DFT results

| formula | symmetry | system | functional | remark | surface formation energy [J m⁻²] |
|---|---|---|---|---|---|
| PrHf4N6 | Cmcm | (001) surface | r²SCAN | - | 1.90 |
| (0 2 3)-oriented MgNi2Bi4 surface | Cmcm | top layer Bi, then Bi, MgBi, Ni and NiBi | r2SCAN+rVV10 | - | 0.58 |
| (1 1 0)-oriented UNi4Sn surface | F-43m | top layer a half-occupied layer of Ni, then UNi2Sn | r²SCAN | - | 1.49 |
| (2 0 -1)-oriented Zn3Al2S6 surface | C2 | - | r²SCAN | - | 0.60 |
| (1 1 0)-oriented CrCo4 surface | I4/m | t_film = 11.6 Å | GGA-PBEsol | doubtful | 3.42 |
| (10-11)-oriented ZnAl2 surface | P-3m1 | - | r²SCAN | - | 0.86 |
| (1 0 0)-oriented NiSbF surface | Pmmn | top layer NiSbF, then NiSbF | r²SCAN | - | 0.35 |
| (0 1 1)-oriented ordered Mg0.5Zn1.5Ga surface | Immm | top layer Zn, then Mg | r²SCAN | - | 0.83 |
| (1 3 0)-oriented Cs4PdTe2Br2 surface | Cmmm | - | r2SCAN+rVV10 | - | 0.30 |
| (3 3 2)-oriented Ti2Ge surface | I4/mcm | - | r²SCAN | - | 2.08 |
| wolframite InTaO4 | P2/c | (001) surface, ending in O over O and InTa | r²SCAN | - | 1.55 |
| Nb2Si | Pnma | (210) surface, ending in Si over Nb | r²SCAN | - | 2.28 |
| Pd5Ag2Sb | I4/mmm | (114) surface | r²SCAN | - | 1.14 |
| (1 0 1)-oriented LiMgMnIn14As16 surface | C2 | - | r²SCAN | - | 0.59 |
| (1 1 0)-oriented ZrRu3C surface | Pm-3m | top layer a half-occupied layer of Ru, then ZrRuC | r²SCAN | - | 2.86 |
| (0 1 0)-oriented RbLa4InTe4 surface | C2/m | - | r2SCAN+rVV10 | - | 0.72 |